First-principles data

Calculations on Pd<sub>3</sub>Pt<sub>3</sub>Ag<sub>2</sub> (space group C2/m) with DFT (PBEsol) yield a volume of the unit cell (Z = 2) of 241.8 Å³. With DFT (PBEsol), we obtain for Lu<sub>3</sub>HfN<sub>4</sub> (space group Cmmm) a volume of the conventional unit cell (Z = 2) of 199.8 Å³ and a volume per atom of 12.48 Å³. Calculations on FeRh<sub>4</sub>ZnCd<sub>2</sub> (space group P4/mmm) with r2SCAN meta-GGA (remark: not the ground state) yield a unit cell volume of 118.6 Å³ and a number of atoms in the cell of 8. Calculations on In<sub>3</sub>AlPAs<sub>3</sub> (space group Pmm2) with B3LYP yield a volume of the conventional unit cell (8 atoms) of 218.8 Å³. Calculations on Li<sub>3</sub>NiCoMnO<sub>6</sub> (space group C2) with optB88-vdW yield a conventional cell volume of 202.8 Å³ and a number of atoms in the cell of 24. Calculations on SiGe3 (space group I-42d) with DFT (PBEsol) yield a volume of the conventional unit cell of 351.8 Å³ and a number of atoms in the cell of 16. Calculations on In<sub>4</sub>P<sub>3</sub>Sb (space group P-43m) with GFN1-xTB (tight binding) yield a unit cell volume of 225.8 Å³ and a number of formula units Z of 1. With r2SCAN meta-GGA, we obtain for CdTcO<sub>4</sub>Cl (space group C2/m) a volume of the unit cell (28 atoms) of 566.7 Å³. With DFT (PBEsol), we obtain for Pb<sub>2</sub>HgZnSe<sub>4</sub> (space group Pmmm) a volume of the unit cell of 197.9 Å³ and a number of formula units Z of 1. Calculations on orthorhombic La<sub>2</sub>CoO<sub>4</sub> with r2SCAN+U yield a cell volume (Z = 4) of 390.0 Å³. Calculations on SrZn2Sb2 (space group P-3m1) with SevenNet-l3i5 (machine-learned potential) yield a volume of the unit cell of 139.9 Å³, a number of formula units Z of 1 and a volume per atom of 27.98 Å³. With r2SCAN+U+rVV10, we obtain for Mn3(SeO3)4 (space group P-1) a unit-cell volume of 529.0 Å³, a number of formula units Z of 2 and a volume per atom of 13.92 Å³. Calculations on Fe<sub>6</sub>Ga<sub>2</sub>B (space group P-62m) with r2SCAN meta-GGA yield a cell volume (9 atoms) of 104.3 Å³ and a volume per atom of 11.59 Å³. Calculations on Th<sub>3</sub>As<sub>2</sub>N<sub>2</sub> (space group C2/m) with r2SCAN meta-GGA yield a unit cell volume (Z = 2) of 316.4 Å³ and a volume per atom of 22.60 Å³. Calculations on CoRh<sub>3</sub>Sb<sub>4</sub>S<sub>4</sub> (space group R3) with DFT (PBEsol) yield a cell volume (hexagonal axes) of 630.7 Å³ and a number of atoms in the cell of 36. With DFT (PBEsol), we obtain for HfZr<sub>2</sub>TaO<sub>8</sub> (space group C222) a unit-cell volume of 331.0 Å³ and a number of formula units Z of 2. With r2SCAN meta-GGA, we obtain for Ba<sub>2</sub>PCl (space group R-3m) a conventional cell volume (hexagonal axes) of 426.8 Å³ and a number of formula units Z of 3. With r2SCAN+D3(BJ), we obtain for Na<sub>2</sub>PtI<sub>4</sub>Br<sub>2</sub> (space group P-1) a cell volume V (9 atoms) of 294.7 Å³. Calculations on GaAl<sub>2</sub>NP<sub>2</sub> (space group Cm) with r2SCAN meta-GGA yield a volume of the conventional unit cell (12 atoms) of 198.5 Å³ and a volume per atom of 16.54 Å³. Calculations on Sc<sub>4</sub>AgNi<sub>2</sub>Mg (space group R-3m) with DFT (PBEsol) yield a volume of the unit cell (hexagonal axes) of 426.9 Å³, a number of atoms in the cell of 24 and a volume per atom of 17.79 Å³. Calculations on PtOF<sub>2</sub> (space group Cc) with r2SCAN+rVV10 yield a volume of the conventional unit cell of 183.5 Å³ and a number of formula units Z of 4. With SevenNet-l3i5 (machine-learned potential), we obtain for Sr<sub>2</sub>Ni<sub>6</sub>Sn (space group C2/m) a conventional cell volume of 305.2 Å³ and a number of formula units Z of 2. With r2SCAN+U+rVV10, we obtain for CuSe2O5 (space group C2/c) a unit cell volume (32 atoms) of 431.4 Å³. With DFT (PBEsol), we obtain for TaNb<sub>2</sub>N<sub>3</sub> (space group Immm) a unit-cell volume (12 atoms) of 128.2 Å³. With BEEF-vdW, we obtain for Ti2GeSi3 (space group Pmm2) a conventional cell volume (6 atoms) of 87.78 Å³ and a volume per atom of 14.63 Å³. With r2SCAN meta-GGA, we obtain for Ga4NP2Bi (space group Pmm2) a volume of the conventional unit cell of 161.5 Å³ and a number of atoms in the cell of 8. With r2SCAN+U, we obtain for AlV<sub>2</sub>O<sub>4</sub> (space group Cm) a unit cell volume (Z = 8) of 565.0 Å³. Calculations on CuFeSb (space group P4/nmm) with HISS yield a cell volume of 99.34 Å³, a number of formula units Z of 2 and a volume per atom of 16.56 Å³. Calculations on ilmenite silver antimonate with r2SCAN meta-GGA yield a unit-cell volume (hexagonal axes, 30 atoms) of 414.0 Å³ and a volume per atom of 13.80 Å³. With r2SCAN+U, we obtain for TmCuO2 (space group R-3m) a unit cell volume (hexagonal axes) of 175.1 Å³ and a number of formula units Z of 3. With MACE-MPA-0 (machine-learned potential), we obtain for Y<sub>2</sub>Sc<sub>3</sub>N<sub>5</sub> (space group C2/m) a unit cell volume of 257.8 Å³, a number of formula units Z of 2 and a volume per atom of 12.89 Å³. Calculations on B1 aluminum nitride with r2SCAN meta-GGA yield a unit-cell volume of 66.18 Å³ and a number of atoms in the cell of 8.